DFT results

crystal & theory & remark & electron barrier [eV] & hole barrier [eV] \\
\hline
amorphous HfO2 on AlGaAs2 & r2SCAN with hybrid band edges & a learned potential made the glass; this method failed its lab check & 1.353 & 3.142 \\
Cmcm ZrSi2(001) on P21/c ZrO2(110) & r2SCAN+rVV10 with HSE06 band edges & this method failed a lab check: a barrier's change between two metals on one substrate & 1.38 & 3.82 \\
Ni$_{3}$Sn$_{4}$ (001)/RbCl (100) & r2SCAN+rVV10 with HSE06 band edges & this method failed a lab check: a barrier's change between two metals on one substrate & 2.54 & 3.75 \\
Hf$_{2}$S (0001)/KHoS$_{2}$ (10$\bar{1}$4), lattice match 4 & r2SCAN+rVV10 with HSE06 band edges & this method failed a lab check: a barrier's change between two metals on one substrate; 4f levels left out & 0.253 & 2.93 \\
Hf (0001)/SnS$_{2}$ (0001) & r2SCAN+rVV10 with HSE06 band edges & this method failed a lab check: a barrier's change between two metals on one substrate & 1.15 & 1.13 \\
Ge (110)–Mo$_{5}$Si$_{3}$ interface & r2SCAN with HSE06 band edges & - & 0.54 & 0.11 \\
PrMg (110)/tetragonal PbTiO$_{3}$ (100) & r2SCAN+rVV10 with HSE06 band edges & this method failed a lab check: a barrier's change between two metals on one substrate; 4f levels left out & 0.218 & 2.64 \\
AuSn (10$\bar{1}$0)/SrSnO$_{3}$ (010) & r2SCAN+rVV10 with HSE06 band edges & this method failed a lab check: a barrier's change between two metals on one substrate & 0.612 & 2.96 \\
Fm-3m YB12(110) on R-3 ZnPdF6(01-12) & r2SCAN+rVV10 with HSE06 band edges & this method failed a lab check: a barrier's change between two metals on one substrate & 0.75 & 3.16 \\
Sc2Pt on InAs(001) & r2SCAN with HSE06 band edges & this method failed its lab check & -0.55 & 0.80 \\
GaN (000$\bar{1}$)–Ta$_{5}$Si$_{3}$ interface & r2SCAN with HSE06 band edges & this method failed its lab check & 0.63 & 2.52 \\
a-Dy$_{0.6}$Hf$_{0.4}$O$_{1.7}$ gate dielectric on SiGe$_{3}$ & r2SCAN with hybrid band edges & a learned potential made the glass; this method failed its lab check; 4f levels left out & 2.362 & 2.882 \\